Simulation summary

Within PBEsol+SOC, zinc-blende CGe (F-43m) (remark: doubtful: it includes the strain energy of another functional's geometry) is found to have a relative energy vs. the R3m polymorph of -0.06 meV/atom. Within r2SCAN, AlSe (P63/mmc) (remark: doubtful: it includes the strain energy of another functional's geometry) is found to have a relative energy vs. the R3m polymorph of 487.0 meV/atom.